Calculated properties

## GaVO4 [I-4]
PET-OMAD-S (machine-learned potential) results
unit cell volume: 244.5 Å³
number of atoms in the cell: 12

## TaNbW2Se8 [P-6m2]
r2SCAN+D3(BJ) results
unit cell volume: 255.6 Å³
number of formula units Z: 1
volume per atom: 21.30 Å³

## Na5LiO6 [R32]
PBEsol results
volume of the conventional unit cell (hexagonal axes): 435.0 Å³
number of atoms in the cell: 36

## Heusler LuNi2Sn
r2SCAN results
cell volume: 256.0 Å³
number of atoms in the cell: 16

## CuP2MoSe6 [C2]
r2SCAN+rVV10 results
cell volume V (Z = 2): 455.6 Å³
volume per atom: 22.78 Å³

## AgIn3 [Immm]
PBEsol results
unit-cell volume: 191.4 Å³
number of atoms in the cell: 8

## CuNb2S5O [P1]
PET-OMAD-S (machine-learned potential) results
unit cell volume (9 atoms): 182.8 Å³
volume per atom: 20.31 Å³

## Sc2Rh4GaSn [R-3m]
r2SCAN results
volume of the conventional unit cell (hexagonal axes): 374.9 Å³
number of atoms in the cell: 24

## Sc2InS [R-3m]
PBEsol results
volume of the unit cell (hexagonal axes): 242.5 Å³
number of formula units Z: 3
volume per atom: 20.21 Å³

## Sr4Ca3Al5 [P63/mmc]
r2SCAN+rVV10 results
unit-cell volume (24 atoms): 751.7 Å³
volume per atom: 31.32 Å³

## BaBi2Cr2O7 [C2]
PBE+U results
unit cell volume (Z = 2): 444.5 Å³

## BaMgCdF6 [Imma]
r2SCAN results
volume of the conventional unit cell (Z = 4): 511.9 Å³
volume per atom: 14.22 Å³

## 9R-ZnS [R3m]
PBEsol results
conventional cell volume (hexagonal axes, Z = 9): 345.9 Å³

## P12O25 [P21/m]
r2SCAN+rVV10 results
unit cell volume: 897.6 Å³
number of atoms in the cell: 74

## Nb4CuC3Bi [P3m1]
r2SCAN results
cell volume (9 atoms): 127.9 Å³

## HfZrGe2S8 [P422]
PBEsol results
unit-cell volume: 223.8 Å³
number of formula units Z: 1
volume per atom: 18.65 Å³

## BeCd5Se2Te4 [P3m1]
r2SCAN results
volume of the unit cell: 371.5 Å³
number of atoms in the cell: 12

## TlAgPaTe3 [Cmcm]
r2SCAN+rVV10 results
volume of the conventional unit cell (Z = 4): 768.2 Å³

## CuNi2Se4 [Cmmm]
r2SCAN results
cell volume: 509.3 Å³
number of atoms in the cell: 28

## rock-salt MgSe [Fm-3m]
MACE-MPA-0+D3(BJ) (machine-learned potential) results
unit cell volume: 159.1 Å³
number of atoms in the cell: 8

## VNi6Ge [P4/mmm]
r2SCAN results
cell volume V (Z = 1): 87.60 Å³

## CsBa2PCl2 [P-6m2]
LDA results
volume of the unit cell (Z = 1): 204.4 Å³

## Ir4Bi4Se3S [R3]
r2SCAN results
volume of the unit cell (hexagonal axes, 36 atoms): 752.5 Å³

## Co3Te4 [Fd-3m]
r2SCAN results
unit cell volume (56 atoms): 1226 Å³

## B1 CdO
MACE-MPA-0 (machine-learned potential) results
volume of the conventional unit cell: 108.8 Å³
number of atoms in the cell: 8

## FeO [Immm]
r2SCAN+U+rVV10 results
unit-cell volume (Z = 2): 40.44 Å³
volume per atom: 10.11 Å³

## Ba3GeO [Pnma]
r2SCANh results
unit cell volume (Z = 4): 621.0 Å³
volume per atom: 31.05 Å³

## InAl2GaN3As [Pm]
PBEsol results
volume of the unit cell: 114.1 Å³
number of atoms in the cell: 8

## MgZnW2O8 [P2]
PET-OMAD-S (machine-learned potential) results
unit cell volume (12 atoms): 131.5 Å³
volume per atom: 10.96 Å³

## TiMoP2 [Imm2]
PBE results
cell volume V: 118.4 Å³
number of atoms in the cell: 8

## LiNbO2 [P-3m1]
PBEsol results
conventional cell volume (Z = 4): 167.0 Å³

## PdZn [Pmmn]
HSE06 results
unit cell volume (Z = 2): 58.64 Å³
volume per atom: 14.66 Å³